Calculated properties

At the r²SCAN+rVV10 level, the hexagonal NbSe$_{2}$(0001)/tetragonal YVO$_{4}$(100) interface shows a shortest distance across of 2.90 Å and an interface dipole of -0.129 eV.